- Sc3Pd4Ge4 (Immm): r²SCAN bulk resistivity times mean free path along the axis where the product is largest 31.4 ×10⁻¹⁶ Ω m²